Task: estimate the HSE06 + spin-orbit coupling result for the CdTe<sub>0.25</sub>S<sub>0.75</sub>/In<sub>0.5</sub>Al<sub>0.1875</sub>Ga<sub>0.3125</sub>As heterojunction on a (110) Cd<sub>0.25</sub>Mg<sub>0.75</sub>Se substrate.
Answer: barrier height for holes going from CdTe0.25S0.75 to In0.5Al0.1875Ga0.3125As -0.692 eV, calculated bandgap of CdTe0.25S0.75 1.42 eV and calculated bandgap of In<sub>0.5</sub>Al<sub>0.1875</sub>Ga<sub>0.3125</sub>As 0.672 eV

Q: What does a dielectric-dependent hybrid + spin-orbit coupling give for the β-Al<sub>1.25</sub>In<sub>0.5</sub>Ga<sub>0.25</sub>O<sub>3</sub>/β-Ga<sub>1.25</sub>Al<sub>0.75</sub>O<sub>3</sub> heterojunction on a (010) β-Ga<sub>2</sub>O<sub>3</sub> substrate (remark: this method failed a lab check: barrier for holes)?
A: The barrier height for holes going from β-Al1.25In0.5Ga0.25O3 to β-Ga1.25Al0.75O3 is -0.165 eV.

Task: estimate the a dielectric-dependent hybrid + spin-orbit coupling result for the β-Al<sub>0.25</sub>In<sub>0.25</sub>Ga<sub>1.5</sub>O<sub>3</sub>/β-Al<sub>1.25</sub>In<sub>0.25</sub>Ga<sub>0.5</sub>O<sub>3</sub> heterojunction on a (010) β-Al<sub>0.5</sub>Ga<sub>1.5</sub>O<sub>3</sub> substrate (remark: this method failed a lab check: barrier for holes).
Answer: barrier height for holes going from β-Al<sub>0.25</sub>In<sub>0.25</sub>Ga<sub>1.5</sub>O<sub>3</sub> to β-Al<sub>1.25</sub>In<sub>0.25</sub>Ga<sub>0.5</sub>O<sub>3</sub> 0.188 eV

Task: estimate the HSE06 + spin-orbit coupling result for the Ga<sub>0.3125</sub>Al<sub>0.6875</sub>N/Ga<sub>0.0625</sub>Al<sub>0.9375</sub>N heterojunction on a (0001) GaN substrate (remark: this method failed a lab check: barrier for holes).
Answer: barrier height for holes going from Ga0.3125Al0.6875N to Ga0.0625Al0.9375N 0.0785 eV

Q: What does HSE06 + spin-orbit coupling give for the Sn<sub>0.03125</sub>Ge<sub>0.96875</sub>/In<sub>0.4375</sub>Al<sub>0.5625</sub>As<sub>0.375</sub>P<sub>0.625</sub> heterojunction on a (110) Ge substrate?
A: The barrier height for holes going from Sn0.03125Ge0.96875 to In0.4375Al0.5625As0.375P0.625 is 1.149 eV, the calculated bandgap of Sn0.03125Ge0.96875 is 0.579 eV and the calculated bandgap of In<sub>0.4375</sub>Al<sub>0.5625</sub>As<sub>0.375</sub>P<sub>0.625</sub> is 1.868 eV.

Task: estimate the a dielectric-dependent hybrid + spin-orbit coupling result for the BaSn0.25Zr0.75O3/YLuO3 heterojunction on a (001) BaSn0.25Zr0.75O3 substrate.
Answer: barrier height for holes going from BaSn0.25Zr0.75O3 to YLuO3 -0.694 eV, calculated bandgap of BaSn0.25Zr0.75O3 5.434 eV and calculated bandgap of YLuO<sub>3</sub> 6.017 eV

Task: estimate the a dielectric-dependent hybrid + spin-orbit coupling result for the BaSn<sub>0.25</sub>Zr<sub>0.75</sub>O<sub>3</sub>/BaZrO<sub>3</sub> heterojunction on a (001) BaZrO<sub>3</sub> substrate.
Answer: barrier height for holes going from BaSn0.25Zr0.75O3 to BaZrO3 -0.049 eV, calculated bandgap of BaSn0.25Zr0.75O3 5.405 eV and calculated bandgap of BaZrO<sub>3</sub> 5.163 eV

Q: What does HSE06 + spin-orbit coupling give for the Ge/In<sub>0.0625</sub>Al<sub>0.25</sub>Ga<sub>0.6875</sub>As heterojunction on a (110) Ge substrate?
A: The barrier height for holes going from Ge to In<sub>0.0625</sub>Al<sub>0.25</sub>Ga<sub>0.6875</sub>As is 0.701 eV, the calculated bandgap of Ge is 0.716 eV and the calculated bandgap of In<sub>0.0625</sub>Al<sub>0.25</sub>Ga<sub>0.6875</sub>As is 1.557 eV.

Task: estimate the a dielectric-dependent hybrid + spin-orbit coupling result for BaHf0.5Ge0.5O3/KNbO3 on KNbO3(001).
Answer: barrier height for holes going from BaHf<sub>0.5</sub>Ge<sub>0.5</sub>O<sub>3</sub> to KNbO<sub>3</sub> -0.273 eV, calculated bandgap of BaHf<sub>0.5</sub>Ge<sub>0.5</sub>O<sub>3</sub> 6.464 eV and calculated bandgap of KNbO<sub>3</sub> 2.889 eV

Q: What does HSE06 + spin-orbit coupling give for Al0.375Ga0.625N/In0.1875Al0.375Ga0.4375N on GaN(0001) (remark: this method failed a lab check: barrier for holes)?
A: The barrier height for holes going from Al<sub>0.375</sub>Ga<sub>0.625</sub>N to In<sub>0.1875</sub>Al<sub>0.375</sub>Ga<sub>0.4375</sub>N is -0.167 eV.

Task: estimate the HSE06 + spin-orbit coupling result for In0.25Al0.75N/Al0.625Ga0.375N on Al0.75Ga0.25N(10−10) (remark: this method failed a lab check: barrier for holes).
Answer: barrier height for holes going from In<sub>0.25</sub>Al<sub>0.75</sub>N to Al<sub>0.625</sub>Ga<sub>0.375</sub>N 0.106 eV

Task: estimate the a dielectric-dependent hybrid + spin-orbit coupling result for the NaTaO<sub>3</sub>/NaSb<sub>0.25</sub>Nb<sub>0.75</sub>O<sub>3</sub> heterojunction on a (001) SrTiO<sub>3</sub> substrate.
Answer: barrier height for holes going from NaTaO3 to NaSb0.25Nb0.75O3 -0.068 eV, calculated bandgap of NaTaO<sub>3</sub> 4.452 eV and calculated bandgap of NaSb0.25Nb0.75O3 3.746 eV

Q: What does HSE06 + spin-orbit coupling give for the GaSb<sub>0.25</sub>P<sub>0.75</sub>/GaAs heterojunction on a (001) GaAs substrate?
A: The barrier height for holes going from GaSb0.25P0.75 to GaAs is 0.0769 eV, the calculated bandgap of GaSb0.25P0.75 is 1.47 eV and the calculated bandgap of GaAs is 1.30 eV.

Q: What does a dielectric-dependent hybrid + spin-orbit coupling give for the AgTaO<sub>3</sub>/Sr<sub>0.5</sub>Ca<sub>0.5</sub>Hf<sub>0.5</sub>Sn<sub>0.5</sub>O<sub>3</sub> heterojunction on a (001) AgTaO<sub>3</sub> substrate?
A: The barrier height for holes going from AgTaO<sub>3</sub> to Sr<sub>0.5</sub>Ca<sub>0.5</sub>Hf<sub>0.5</sub>Sn<sub>0.5</sub>O<sub>3</sub> is 1.238 eV, the calculated bandgap of AgTaO<sub>3</sub> is 3.324 eV and the calculated bandgap of Sr<sub>0.5</sub>Ca<sub>0.5</sub>Hf<sub>0.5</sub>Sn<sub>0.5</sub>O<sub>3</sub> is 7.022 eV.

Task: estimate the HSE06 + spin-orbit coupling result for the Mg<sub>0.5625</sub>Hg<sub>0.4375</sub>S/GaAs heterojunction on a (110) Ge substrate.
Answer: barrier height for holes going from Mg0.5625Hg0.4375S to GaAs -1.39 eV, calculated bandgap of Mg0.5625Hg0.4375S 2.21 eV and calculated bandgap of GaAs 1.31 eV

Q: What does a dielectric-dependent hybrid + spin-orbit coupling give for the BaZrO<sub>3</sub>/PbZrO<sub>3</sub> heterojunction on a (001) LaInO<sub>3</sub> substrate?
A: The barrier height for holes going from BaZrO<sub>3</sub> to PbZrO<sub>3</sub> is -1.102 eV, the calculated bandgap of BaZrO<sub>3</sub> is 5.265 eV and the calculated bandgap of PbZrO<sub>3</sub> is 3.536 eV.

Task: estimate the a dielectric-dependent hybrid + spin-orbit coupling result for LaAl0.25In0.75O3/KNbO3 on LaAl0.25In0.75O3(001).
Answer: barrier height for holes going from LaAl<sub>0.25</sub>In<sub>0.75</sub>O<sub>3</sub> to KNbO<sub>3</sub> -0.108 eV, calculated bandgap of LaAl<sub>0.25</sub>In<sub>0.75</sub>O<sub>3</sub> 5.284 eV and calculated bandgap of KNbO<sub>3</sub> 2.800 eV

Q: What does HSE06 + spin-orbit coupling give for the Al<sub>0.875</sub>Ga<sub>0.125</sub>As<sub>0.5625</sub>P<sub>0.4375</sub>/Ge heterojunction on a (110) GaAs substrate?
A: The barrier height for holes going from Al<sub>0.875</sub>Ga<sub>0.125</sub>As<sub>0.5625</sub>P<sub>0.4375</sub> to Ge is -1.317 eV, the calculated bandgap of Al<sub>0.875</sub>Ga<sub>0.125</sub>As<sub>0.5625</sub>P<sub>0.4375</sub> is 1.983 eV and the calculated bandgap of Ge is 0.711 eV.

Q: What does a dielectric-dependent hybrid + spin-orbit coupling give for the Ag<sub>0.5</sub>Na<sub>0.5</sub>TaO<sub>3</sub>/NaTaO<sub>3</sub> heterojunction on a (001) SrTiO<sub>3</sub> substrate?
A: The barrier height for holes going from Ag0.5Na0.5TaO3 to NaTaO3 is 0.858 eV, the calculated bandgap of Ag0.5Na0.5TaO3 is 3.477 eV and the calculated bandgap of NaTaO<sub>3</sub> is 4.452 eV.

Q: What does HSE06 + spin-orbit coupling give for the GaN/Ga<sub>0.8125</sub>Al<sub>0.1875</sub>N heterojunction on a (0001) In<sub>0.0625</sub>Al<sub>0.9375</sub>N substrate (remark: this method failed a lab check: barrier for holes)?
A: The barrier height for holes going from GaN to Ga0.8125Al0.1875N is 0.150 eV.

Q: What does HSE06 + spin-orbit coupling give for the GaN/Ga<sub>0.875</sub>Al<sub>0.125</sub>N heterojunction on a (10−10) GaN substrate (remark: this method failed a lab check: barrier for holes)?
A: The barrier height for holes going from GaN to Ga0.875Al0.125N is 0.071 eV.

Task: estimate the HSE06 + spin-orbit coupling result for the Ga<sub>0.375</sub>Al<sub>0.625</sub>N/Ga<sub>0.4375</sub>Al<sub>0.5625</sub>N heterojunction on a (0001) GaN substrate (remark: this method failed a lab check: barrier for holes).
Answer: barrier height for holes going from Ga0.375Al0.625N to Ga0.4375Al0.5625N 0.00459 eV

Q: What does a dielectric-dependent hybrid + spin-orbit coupling give for PbSnO3/BiScO3 on BiScO3(001)?
A: The barrier height for holes going from PbSnO<sub>3</sub> to BiScO<sub>3</sub> is -0.171 eV, the calculated bandgap of PbSnO<sub>3</sub> is 3.043 eV and the calculated bandgap of BiScO<sub>3</sub> is 3.488 eV.